According to DFT-PBEsol, AuCoCu3In (#156) has a unit cell volume of 81.89 Å³, a number of formula units Z of 1 and a volume per atom of 13.65 Å³. According to DFT (r2SCAN), B4CoNp (#139) has a unit cell volume (48 atoms) of 479.0 Å³. According to DFT (r2SCAN), PdAg2S (Cmcm) has a unit cell volume of 277.9 Å³ and a number of formula units Z of 4. According to DFT-PBE, InPO4·H2O (#2) has a unit cell volume (Z = 2) of 194.4 Å³. According to PET-MAD-S 1.6 (machine-learned potential), Sn6Ta5V (#12) has a unit cell volume (24 atoms) of 539.9 Å³. According to SOGGA, FeGa3Pt2U3 (#174) (remark: doubtful) has a unit cell volume (Z = 1) of 156.1 Å³. At the EAM (force field) level, AuPd4 (#71) shows a unit cell volume of 151.7 Å³ and a number of formula units Z of 2. According to DFT-PBEsol, AlMoC (P31m) has a unit cell volume (Z = 3) of 106.5 Å³. According to DFT (r2SCAN), AsLuNi (#216) has a unit cell volume (12 atoms) of 211.4 Å³. At the DFT (LDA) level, MoNi3Cu4 (P-4m2) shows a unit cell volume (8 atoms) of 88.89 Å³. At the DFT (LDA) level, A15 Nb3Rh shows a unit cell volume (Z = 2) of 131.4 Å³. At the DFT (r2SCAN) level, Nb6AlGa (Pm-3) shows a unit cell volume of 138.0 Å³, a number of formula units Z of 1 and a volume per atom of 17.26 Å³. At the RPBE level, iron monosilicide (#194) shows a unit cell volume (Z = 2) of 64.18 Å³. At the vdW-DF3-opt2 level, SnS2 (P42/nmc) shows a unit cell volume (6 atoms) of 153.3 Å³. According to LAK, moissanite-6H (carborundum) has a unit cell volume (Z = 6) of 124.9 Å³. At the r2SCAN+rVV10 level, In4PdPt3 (#146) shows a unit cell volume (hexagonal axes, 24 atoms) of 424.6 Å³ and a volume per atom of 17.69 Å³.